First-principles data

Calculations on Co8Fe4Si3Ge in Pm-3m, #221 with LAK (remark: another spin order may be lower) yield a total magnetic moment of 24.0 μB/formula unit. With r2SCAN+U, we obtain for the copper titanium oxide CuTi2O5 in C2/m, #12 a total magnetic moment of 0.00 μB/formula unit. With r2SCAN+rVV10, we obtain for CsHfZrTi4GaSi9Te2 in Pm, #6 a total magnetic moment of 0.00 μB/formula unit. With LDA, we obtain for Cs2KMoBr3Cl3 in Fmm2, #42 (remark: another spin order may be lower) a total magnetic moment of 3.0 μB/formula unit.